First-principles data

[N12] Li3Ag2HgAt6 (space group P31m, no. 157): cell volume (Z = 1) = 470.1 Å³
[r²SCAN] HfMoO4 (space group C2/m): cell volume (24 atoms) = 274.6 Å³
[PET-MAD-S 1.6 (machine-learned potential)] CsLiTiF6 (space group P312): cell volume = 154.0 Å³, number of formula units Z = 1
[GGA-PBEsol] Sb2Te5 (space group Fdd2, no. 43) (remark: doubtful): cell volume (Z = 8) = 2156 Å³
[PBE+U] RbCoF3 (space group P-3m1, no. 164): cell volume (Z = 6) = 458.1 Å³
[r²SCAN] BaPdP2 (space group Cmcm, no. 63): cell volume (Z = 4) = 340.1 Å³
[r²SCAN+D3(BJ)] Sr6CuAg5Zn6 (space group P-62m, no. 189): cell volume (18 atoms) = 424.6 Å³, volume per atom = 23.59 Å³
[PBE0] Li2Si3B2O10 (space group P3121): cell volume = 537.0 Å³, number of atoms in the cell = 51
[r²SCAN] Sc2Cu2C (space group R-3m): cell volume (hexagonal axes, 15 atoms) = 229.7 Å³
[WC] PbSi5N8 (space group F-43m, no. 216): cell volume (56 atoms) = 525.4 Å³
[r²SCAN] FrLiSO4 (space group Pnma, no. 62): cell volume = 466.5 Å³, number of atoms in the cell = 28
[HSE] Pd3In (space group Pm-3m, no. 221): cell volume (4 atoms) = 64.19 Å³